Computed values

Calculations on Li$_{3}$PmBi$_{2}$ (P$\bar{3}$m1, no. 164) with r2SCAN yield an interband transition threshold of 0.92 eV, an absorptance averaged over the solar spectrum in the opaque limit of 56 %, a VLT (10 nm film) of 33 %, a width of the hyperbolic region of 0.00 eV and a mean ε2 over 800–2500 nm (interband only, no Drude term) of 5.9. Calculations on CuCr$_{4}$GeS$_{8}$ (F$\bar{4}$3m, no. 216) with r2SCAN yield an interband transition threshold of 0.55 eV, an absorptance averaged over the solar spectrum in the opaque limit of 65 %, a VLT (10 nm film) of 39 % and a mean ε2 over 800–2500 nm (interband only, no Drude term) of 4.2.